Calculated properties

Q: What does r2SCAN give for tetragonal Bi2IO4Y (space group P4/mmm)?
A: The volume of the unit cell (8 atoms) is 148.2 Å³.

Q: What does r2SCAN give for tetragonal Cu2Pd5Sb (space group I4/mmm)?
A: The unit cell volume (16 atoms) is 235.4 Å³ and the volume per atom is 14.71 Å³.

Task: estimate the PET-MAD-S 1.6 (machine-learned potential) result for cubic Ga3Y (space group Pm-3m).
Answer: unit-cell volume (Z = 1) 77.21 Å³ and volume per atom 19.30 Å³

Task: estimate the r2SCAN+rVV10 result for orthorhombic PdSSn (space group Pca2_1).
Answer: cell volume V 232.1 Å³ and number of formula units Z 4

Task: estimate the vdW-DF3-opt2 result for ZrTa3Pt2Ge4 (space group Cm).
Answer: conventional cell volume (20 atoms) 336.4 Å³ and volume per atom 16.82 Å³

Task: estimate the HSEsol result for tetragonal Co2InNi (space group P4/mmm).
Answer: conventional cell volume (Z = 1) 52.86 Å³

Q: What does r2SCAN+rVV10 give for hexagonal Ga2O (space group P6_3mc)?
A: The unit cell volume is 94.62 Å³ and the number of atoms in the cell is 6.

Q: What does PBEsol give for FeRh2Ga (space group P4/mmm)?
A: The unit cell volume (4 atoms) is 52.64 Å³.

Task: estimate the r2SCAN+rVV10 result for Hg5Cd5Te2Se2S6 (space group I-4).
Answer: unit cell volume 2201 Å³, number of formula units Z 4 and volume per atom 27.51 Å³

Task: estimate the PBE+D3(BJ) result for monoclinic HfPtS4 (space group P2/m).
Answer: unit cell volume (Z = 1) 118.5 Å³ and volume per atom 19.75 Å³

Task: estimate the PET-OMAD-S (machine-learned potential) result for tetragonal CaF4Hg (space group P4/mmm).
Answer: unit cell volume (6 atoms) 82.41 Å³ and volume per atom 13.74 Å³

Task: estimate the r2SCAN result for η-CCr3Nb3.
Answer: conventional cell volume 1520 Å³, number of atoms in the cell 112 and volume per atom 13.57 Å³

Task: estimate the r2SCAN+U result for monoclinic LuO4W (space group P2/c).
Answer: conventional cell volume (Z = 2) 141.4 Å³

Task: estimate the PBEsol result for cubic Cu4Hf3In4Pd4Zr (space group P-43m).
Answer: unit cell volume 265.1 Å³, number of atoms in the cell 16 and volume per atom 16.57 Å³

Q: What does PBE give for trigonal Ce2O3Y (space group P-3m1)?
A: The unit cell volume (Z = 1) is 90.05 Å³.

Q: What does r2SCAN+rVV10 give for triclinic C11H10BrF3N2O3S (space group P-1)?
A: The cell volume V is 682.6 Å³ and the number of atoms in the cell is 62.